1. AsTe [No. 225]: DFT (PBEsol) unit cell volume 198.8 Å³, number of formula units Z 4
2. Pb2LaTaO6 [C2/m]: MACE-MPA-0 (machine-learned potential) conventional cell volume 316.7 Å³, number of formula units Z 2
3. IrRh [No. 123]: PET-OMAD-S (machine-learned potential) cell volume V (Z = 1) 27.53 Å³, volume per atom 13.77 Å³
4. Y₃Sc₂Al₂N₇ [No. 166]: DFT (PBEsol) conventional cell volume (hexagonal axes, Z = 3) 490.4 Å³
5. Ti₂TaAlIr₄Ru₈ [No. 42]: MACE-MPA-0 (machine-learned potential) conventional cell volume 933.1 Å³, number of atoms in the cell 64, volume per atom 14.58 Å³
6. BAl₂N₃ [No. 36]: PET-OMAD-S (machine-learned potential) volume of the unit cell (24 atoms) 209.7 Å³
7. K2CaTa2O7 [I4/mmm]: MACE-MPA-0 (machine-learned potential) volume of the unit cell (24 atoms) 352.0 Å³
8. LuAu₃ [No. 59]: r2SCAN meta-GGA unit cell volume (8 atoms) 152.2 Å³
9. LaPt5 [P6/mmm]: r2SCAN meta-GGA unit cell volume 112.2 Å³, number of atoms in the cell 6, volume per atom 18.69 Å³
10. marcasite iron ditelluride [No. 58]: rev-vdW-DF2 volume of the conventional unit cell (6 atoms) 126.4 Å³, volume per atom 21.07 Å³
11. NiPtCuGa [P4/nmm]: r2SCAN meta-GGA unit cell volume (Z = 2) 101.1 Å³
12. Rb₂Na₂ZrS₃Se [No. 1]: vdW-DF3-opt1 unit cell volume 303.4 Å³, number of atoms in the cell 9